Simulation summary

formula	space group	functional	remark	magnetic moment [μB/formula unit]
Ca4Ge4O20Ti3Zr	P-1	r²SCAN	-	0.00
B2LiN2Ta2	R-3m	optB86b-vdW	-	0.00
BiScO3 (bismuth scandium oxide)	R3c	r²SCAN+rVV10	-	0.00
NiPd3	C2/c	LDA	another spin order may be lower	1.77
HfNiSi	Pnma	r²SCAN	-	0.00
Al3Fe2Mn	P4/mmm	WC	-	3.25
CHf2N4	P-3m1	r²SCAN+rVV10	-	0.00
CoPt2Cu	P4/mmm	r²SCAN	-	0.00
Co8Fe	I4/mmm	LDA	-	14.63
NdO9Ta3	P2_1/m	r²SCAN	4f moments left out	0.00
Sr2AlSbO5	Pc	r²SCAN	-	0.00
CrHfN7Nb5	I4mm	OFR2	another spin order may be lower	2.88